Calculated properties

r2SCAN meta-GGA run on Sc3Ni2Ga3 in #189 finished: σ_abs/V for a small spherical nanoparticle in water at λ = 400–700 nm = 17 μm²/μm³, σ_abs/V for a small spherical nanoparticle in water at λ = 700–1350 nm = 4.3 μm²/μm³
r2SCAN meta-GGA run on ordered LaAg2In0.5Ga1.5 in #115 finished: reflectivity at 450 nm = 45 %, reflectivity at 550 nm = 54 %, reflectivity at 633 nm = 58 %, reflectivity at 650 nm = 60 %
r2SCAN meta-GGA run on Ag2ZnF5 in Cc, (001) surface, ending in F over Ag, from the bulk band edges finished: surface ionisation energy = 7.29 eV
DFT (PBEsol) run on YAsO3 in #160 finished: enthalpy of formation = -2.45 eV per atom
r²SCAN+rVV10 run on NaAgHg2Cl6 in C2/c finished: avg. Bader vol. (Na) = 9.6 Å3, avg. Bader vol. (Ag) = 19.0 Å3, avg. Bader vol. (Hg) = 23.2 Å3, avg. Bader vol. (Cl) = 29.9 Å3
r²SCAN+rVV10 run on La3As2S in #71 finished: minimum La–S interatomic distance = 3.03 Å, minimum La–As interatomic distance = 3.04 Å
r2SCAN meta-GGA run on Mg3RhPd2Ga3 in #189 finished: interband imaginary permittivity ε″ at 0.5 eV = 73, interband imaginary permittivity ε″ at 0.75 eV = 48, interband imaginary permittivity ε″ at 1 eV = 35, interband imaginary permittivity ε″ at 1.25 eV = 25, interband imaginary permittivity ε″ at 1.5 eV = 22, interband imaginary permittivity ε″ at 2 eV = 12
r²SCAN with HSE06 band edges run on VIr on SiGe(110) (remark: this method failed its lab check) finished: n-type barrier height = 0.82 eV, p-type barrier height = 0.21 eV
r2SCAN meta-GGA run on 4H-SiC with an a-Si0.7Al0.3O1.85 overlayer (remark: a learned potential made the glass) finished: mass density of the insulator = 2.286 g cm⁻³, optical permittivity of the dielectric = 2.199
r2SCAN meta-GGA run on SrPtIn3 in #107 finished: mean net atomic charge of Sr from Bader analysis = 1.42 e, mean net atomic charge of Pt from Bader analysis = -1.43 e, mean net atomic charge of In from Bader analysis = 0.00 e
r2SCAN meta-GGA run on Cu3PSe2S2 in #31 finished: elastic shear modulus = 34 GPa, Young's modulus E = 90 GPa
r²SCAN+rVV10 with HSE06 band edges run on MgZnSe2 in I-42d, Li on Zn's site, in the growth that favours it most (remark: further charges may be stable) finished: E_form at the VBM (q = +1) = 1.42 eV, E_form at the VBM (q = 0) = 1.03 eV, E_form at the VBM (q = -1) = 1.64 eV